AcEuS2 (space group P4/mmm) by r2SCAN+rVV10 -> abs(m_spin) on Eu (SOC) 6.78 μB
Mo6W5V (space group Immm) by r2SCAN -> elastic constant C44 120 GPa, elastic constant C55 169 GPa, elastic constant C66 120 GPa